Simulation summary

Compound & Space group & System & Theory & Result \\
\hline
Pt2Se3 & R-3m & temperature: 300, grain: 50 & Boltzmann equation in PET-MAD, on a structure that the potential relaxed and DFT didn't & mean width of the phonons, as a share of their frequency, at 300 K by the Boltzmann equation in a learned potential 0.52 %; share of the lattice thermal conductivity that is tunnelling between modes at 300 K by the Boltzmann equation in a learned potential 0.95 %; share of the heat-carrying phonons' scattering that is by four-phonon collisions at 300 K by the Boltzmann equation in a learned potential 5.1 %; free path beyond which half of the heat is carried at 300 K by the Boltzmann equation in a learned potential 77.6 nm \\
Tl$_{2}$Cu$_{2}$SnSe$_{4}$ & Ibam & temperature: 300 & Boltzmann equation in PET-MAD, on a structure that the potential relaxed and DFT didn't & mean width of the phonons, as a share of their frequency, at 300 K by the Boltzmann equation in a learned potential 34.27 % \\